* ordered CsK0.5Na0.5Te (space group #72): r2SCAN+rVV10 electron density of states mass 0.26 m_e, effective density of conduction states at 300 K 3.4e+18 per cm³, distance to the next conduction band 0.34 eV, hole mass 2.6 m_e, hole density of states mass 3.6 m_e, effective density of valence states at 300 K 1.7e+20 per cm³
* K3PdCl5 (space group P4/mbm): r2SCAN+rVV10 electron density of states mass 8.8 m_e, effective density of conduction states at 300 K 6.6e+20 per cm³, distance to the next conduction band 0.00 eV, hole mass 3.3 m_e, hole density of states mass 3.7 m_e, effective density of valence states at 300 K 1.8e+20 per cm³
* SnBrCl (space group Pnma): r2SCAN+rVV10 electron density of states mass 1.8 m_e, effective density of conduction states at 300 K 5.9e+19 per cm³, distance to the next conduction band 0.00 eV, hole mass 1.4 m_e, hole density of states mass 3.0 m_e, effective density of valence states at 300 K 1.3e+20 per cm³
* FrTlO (space group #12): r2SCAN+rVV10 electron density of states mass 0.59 m_e, effective density of conduction states at 300 K 1.1e+19 per cm³, distance to the next conduction band 1.02 eV, hole mass 1.3 m_e, hole density of states mass 3.0 m_e, effective density of valence states at 300 K 1.3e+20 per cm³